DFT results

Crystal	Space group	System	Method	Remark	Result	experimental value
alpha-MoSi2	-	-	revTPSS	-	bulk modulus B 225 GPa	bulk modulus 188.7 GPa (tetragonal, 298 K, sample density 5.966 g/cm3, about 95% dense)
C2GaNb4P	P-6m2, #187	-	GGA-PBEsol	-	minimum optical phonon frequency ω_min at the Γ point (imaginary modes negative) 106.8 cm^-1; phonon contribution to the basal-plane electrical resistivity at 300 K 17.74 μΩ cm; phonon-limited electrical resistivity ρ_c at 300 K 64.50 μΩ cm; λ_ep 0.410; conduction-electron mean free path at 300 K 6.546 nm	-
Ti4RuPd	P4/mmm	-3% biaxial strain in the (001) plane	HISS	-	minimum optical phonon frequency ω_min at the Γ point (imaginary modes negative) 96.62 cm^-1	-
AsCu3S3	C2/c, #15	-	r²SCAN	-	volume 17.7 Å³/atom	-
Co2Ni3Pt	R-3m, #166	-	r²SCAN	-	volume 11.6 Å³/atom	-
C4H6HgN8	I41/a	-	r2SCAN+rVV10	-	average volume of mercury atoms by Bader partitioning 23.6 Å^3; average volume of carbon atoms by Bader partitioning 8.3 Å^3; average volume of nitrogen atoms by Bader partitioning 13.4 Å^3; average volume of hydrogen atoms by Bader partitioning 6.5 Å^3	-
Al2Co3Si	P4/mmm, #123	-	GGA-PBEsol	-	bulk modulus B 207 GPa	-
N2O6Sr	Fdd2, #43	-	r²SCAN	-	formation energy relative to the convex hull 29 meV atom⁻¹; cohesive energy of the solid 4.30 eV atom⁻¹; theoretical density 2.91 g/cm3	N2O6Sr (cubic, Pa-3): density 2.986 g/cm³ (directly measured density)
Mg2Ga2O5	C2/m	-	r²SCAN	-	theoretical density 4.98 g/cm3; formation energy with respect to competing phases 27 meV atom⁻¹; cohesive energy of the solid 5.08 eV atom⁻¹	-
CdGa2O4	P-42m	-1.2% biaxial strain in the (001) plane	r2SCAN+D4	-	strain energy 1.974 meV atom⁻¹; average in-plane stress (σ_xx + σ_yy)/2 (tensile > 0) -1.925 GPa	-
LaO9Ta3	Pnma, #62	substitutional Mn impurity at the Ta site (Mn(Ta)), site at 0 0 0, multiplicity 4, Wyckoff letter a	r2SCAN with HSE06 band edges	further charges may be stable	full width at half maximum of the emission band at 300 K for hole capture at charge -2 0.69 eV	-
K2O19Si8Zn2	C2, #5	calculated at 300 K	r²SCAN	-	ω at 90% κ_ph accumulation 420 cm^-1	-
CuNi	P3m1, #156	at 8 gigapascals	rSCAN	-	density of states N(E) averaged over approximately E_F ± 0.2 eV 0.947 states/eV per atom; mean magnitude of the group velocity on the Fermi surface 3.071 10⁵ m/s; spin polarization near E_F -66.49 %; highest spin magnetic moment among all atomic sites 0.619 μB	-
Ba3SSeTe	P2/m, #10	SL with (m, n) = (1, 1)	PET-OMAD-S (machine-learned potential)	-	volume 36.3 Å³/atom	-
CuNi3	P6_3/mmc, #194	-	r²SCAN	-	Ni local moment 0.63 μB	-
BrGdMoO4	P-1, #2	-	r²SCAN	-	occupation n_2p per O atom 4.7; centroid of the occupied O 2p PDOS (E_VBM = 0) -3.73 eV; occupation n_4p per Br atom 5.4; centroid of the occupied Br 4p PDOS (E_VBM = 0) -1.33 eV	-
In0.0625Ga0.9375As0.875Sb0.125–AlxGa1−xAs (x = 0.25) heterointerface on a (001) GaAs substrate	-	-	HSE06 + spin-orbit coupling	-	conduction band lineup (Al0.25Ga0.75As measured from In0.0625Ga0.9375As0.875Sb0.125) 0.257 eV; valence band lineup (In0.0625Ga0.9375As0.875Sb0.125 measured from Al0.25Ga0.75As) 0.392 eV; calculated E_g(In0.0625Ga0.9375As0.875Sb0.125) 0.975 eV; calculated E_g(Al0.25Ga0.75As) 1.623 eV	-
Ag2CdCl8Tl	P2/m, #10	-	r2SCAN+rVV10	-	formation energy relative to the convex hull 21 meV atom⁻¹; cohesive energy of the solid 2.63 eV atom⁻¹; theoretical density 4.53 g/cm3; ΔH_f (incl. SOC) -0.907 eV atom⁻¹	-
AlRh2Sc8	Imm2, #44	-	r²SCAN	-	PDOS(E_F) of scandium 3d orbitals per eV per atom of Sc 0.71; PDOS(E_F) of rhodium 4d orbitals per eV per atom of Rh 0.23; PDOS(E_F) of aluminum 3p orbitals per eV per atom of Al 0.22	-
TaV2Mo3	P4/mmm	-	r²SCAN	-	mean ε2 over 800–2500 nm (interband only, no Drude term) 33	-
MoSe16W7	P-6m2, #187	substitutional Nb impurity at the Mo site (Nb(Mo)), growth conditions most conducive to defect formation	r2SCAN+rVV10 with HSE06 band edges	-	E_f(q = 0, E_F = E_VBM) 0.36 eV; E_f(q = -1, E_F = E_VBM) 0.45 eV	-
SrPd2Sb	R-3m	-	r²SCAN	-	real permittivity ε′ at 633 nm -2.4; imaginary dielectric function ε_2(633 nm) 11	-
FePSe	P2_1/c, #14	holes	r2SCAN + spin-orbit coupling	The undoped crystal's own electrons and holes change the coefficient by 10 μV/K or more up to 10¹⁹ per cm³ at 900 K, and the second set's often at heavier doping and lower temperature too. Those values, of which some even have their sign reversed, hang on the gap, and on giving electrons and holes the same relaxation time. r2SCAN usually makes a gap too narrow	absolute Seebeck coefficient S(T = 300 K) at doping level N = 1e+18 cm⁻³ 788 μV/K; absolute Seebeck coefficient S(T = 300 K) at doping level N = 1e+19 cm⁻³ 589 μV/K; absolute Seebeck coefficient S(T = 300 K) at doping level N = 1e+20 cm⁻³ 392 μV/K; absolute Seebeck coefficient S(T = 300 K) at doping level N = 1e+21 cm⁻³ 200 μV/K	-
RbGe3As3	Pnma	C on As's site, site 4c at 0.04 0.25 0.87, in the growth that favours it most	r2SCAN+rVV10 with HSE06 band edges	-	midgap formation energy 2.41 eV	-
O5VY2	C2/c, #15	(110) surface plane, outermost layer O, subsurface VO, from the bulk band edges	r2SCAN+U	-	surface IP 4.48 eV	-
CaMg5Se6	C2/m, #12	neutral Se self-interstitial (Se(i)), 36-atom supercell, elemental reference states	r²SCAN	-	E_f 2.01 eV	-
Au2PdPt	R3m, #160	-	r²SCAN	-	imaginary part of the dielectric constant due to interband transitions at 3 eV 9.3; imaginary part of the dielectric constant due to interband transitions at 5 eV 5.0	-
GeNiSr	Pnma, #62	-	r²SCAN	-	calculated E_g 0.00 eV	-
ScSn2	I4_1/amd, #141	-	r²SCAN	-	net spin moment 0.00 μB/atom	-
BeHgMgS3	Imm2, #44	under biaxial strain of -3% in the (001) plane	HSE06	-	calculated E_g 2.54 eV	-
As2Ca2Sb	P4/mbm, #127	-	r2SCAN+rVV10	-	absorption cross section per unit volume of a small sphere in water from 400 to 700 nm 13 μm²/μm³; absorption cross section per unit volume of a small sphere in water from 700 to 1350 nm 12 μm²/μm³	-
Ruddlesden–Popper LaNaO4Ti	-	(100) surface plane, film thickness 7.5 Å	MACE-MPA-0 (machine-learned potential)	-	surface energy γ 0.79 J m-2	-